LiGaAlAsTe₂ in Cmc2₁ by r2SCAN+rVV10 → unit cell volume (Z = 4) 644.9 Å³, volume per atom 26.87 Å³